Simulation summary

CsLiNpO3 in Cmcm was studied in r2SCAN, where its on-site magnetic moment m_Np equals 2.62 μB.

Within r2SCAN, Ni2PdPt8 in C2/m is found to have an on-site magnetic moment m_Ni of 1.13 μB and an on-site magnetic moment m_Pd of 0.18 μB.

Within r²SCAN+U, Ce(SO4)(OH) in P21/c is found to have an on-site magnetic moment m_Ce of 0.95 μB.

full-Heusler Co2CrSi was studied in r2SCAN, where its on-site magnetic moment m_Co equals 1.04 μB, its on-site magnetic moment m_Cr equals 2.05 μB and its on-site magnetic moment m_Si equals -0.06 μB.